First-principles data

r²SCAN run on In2 O2 Se2 Zn1 [C2, No. 5] finished: cell volume (Z = 2) = 301.2 Å³
MACE-MPA-0+D3(BJ) (machine-learned potential) run on HfZrSiGeO8 [I-4m2] finished: cell volume = 274.8 Å³, number of formula units Z = 2
PBE run on InAlO3 [R3c] finished: cell volume (hexagonal axes, Z = 6) = 315.5 Å³
r2SCAN+rVV10 run on ordered BaSe1.5S0.5 [Fmm2, No. 42] finished: cell volume = 724.1 Å³, number of atoms in the cell = 24, volume per atom = 30.17 Å³
SCAN run on I3 K1 O13 V2 [Ima2, No. 46] finished: cell volume = 1125 Å³, number of atoms in the cell = 76
r²SCAN run on Hf2AlN MAX phase [P63/mmc] finished: cell volume = 125.0 Å³, number of formula units Z = 2
PBEsol run on ordered In0.5Ga0.5N [R3m, No. 160] finished: cell volume (hexagonal axes) = 160.9 Å³, number of atoms in the cell = 12, volume per atom = 13.40 Å³
r2SCAN+rVV10 run on Ag2 Ge1 Se1 Te2 [Cmc2_1, No. 36] finished: cell volume = 691.2 Å³, number of atoms in the cell = 24
r2SCAN+rVV10 run on Be1 Ga1 P1 Te1 [P3m1, No. 156] finished: cell volume = 84.92 Å³, number of atoms in the cell = 4, volume per atom = 21.23 Å³
PBE run on Cu3 Hf4 Os1 [Im-3m, No. 229] finished: cell volume (16 atoms) = 274.4 Å³
WC run on cubic SrHfO3 finished: cell volume (5 atoms) = 69.21 Å³
PET-OMat-S (machine-learned potential) run on Co1 Mo2 Ni1 Si2 [F-43m, No. 216] finished: cell volume = 1379 Å³, number of atoms in the cell = 96, volume per atom = 14.37 Å³
PBEsol run on BaRhCu2 [R-3m] finished: cell volume (hexagonal axes) = 251.2 Å³, number of atoms in the cell = 12, volume per atom = 20.94 Å³
r²SCAN run on Au2 Li7 [P-31m, No. 162] finished: cell volume (Z = 1) = 153.7 Å³, volume per atom = 17.08 Å³
r2SCAN+D3(BJ) run on TiPtS3Se [P3m1] finished: cell volume = 119.2 Å³, number of formula units Z = 1
PBEsol run on Bi2 Cs1 Na5 [P3m1, No. 156] finished: cell volume = 290.6 Å³, number of formula units Z = 1
HSE06 run on La3AgGeS7 [P63] finished: cell volume = 557.0 Å³, number of formula units Z = 2, volume per atom = 23.21 Å³
optB86b-vdW run on Er1 In1 Na2 Te4 [R-3m, No. 166] finished: cell volume (hexagonal axes, Z = 3) = 729.8 Å³, volume per atom = 30.41 Å³
EAM (force field) run on Cu7 Ni3 [C2/m, No. 12] finished: cell volume = 231.2 Å³, number of atoms in the cell = 20
PET-OMat-S (machine-learned potential) run on La3 O6 V1 [P-62m, No. 189] finished: cell volume (Z = 1) = 204.2 Å³
PBE+U run on BaY2Cr2O7 [C2/m] finished: cell volume = 613.0 Å³, number of atoms in the cell = 48
PET-OMAD-S (machine-learned potential) run on S1 Se1 Sn3 Te1 [Cm, No. 8] finished: cell volume = 329.7 Å³, number of atoms in the cell = 12
rVV10 run on Hf3 Se6 Ta1 Te2 [P2/m, No. 10] finished: cell volume (Z = 1) = 316.6 Å³
r2SCAN-L run on BaZnGa3 [I-4m2] finished: cell volume = 221.2 Å³, number of formula units Z = 2, volume per atom = 22.12 Å³
r2SCAN+rVV10 run on wolframite-type MnReO4 finished: cell volume (12 atoms) = 132.1 Å³
LDA run on Cs4Pb4BrCl11 [Pm] finished: cell volume (20 atoms) = 608.9 Å³
PBEsol run on As1 Y1 Zr1 [P4/nmm, No. 129] finished: cell volume = 129.7 Å³, number of formula units Z = 2, volume per atom = 21.62 Å³
r2SCAN+rVV10 run on In2 P1 Sb1 [I-42d, No. 122] finished: cell volume = 474.9 Å³, number of formula units Z = 4, volume per atom = 29.68 Å³
r²SCAN run on Cu11 Sb3 [Amm2, No. 38] finished: cell volume = 391.2 Å³, number of formula units Z = 2
r²SCAN run on Pt3 V1 [Pmmn, No. 59] finished: cell volume (8 atoms) = 117.4 Å³, volume per atom = 14.68 Å³
PBE+D3(BJ) run on BiSb3Te6 [Pm] finished: cell volume (10 atoms) = 320.3 Å³, volume per atom = 32.03 Å³
r2SCAN+rVV10 run on Ge2 Nb5 S10 [Cmcm, No. 63] finished: cell volume = 1308 Å³, number of atoms in the cell = 68, volume per atom = 19.24 Å³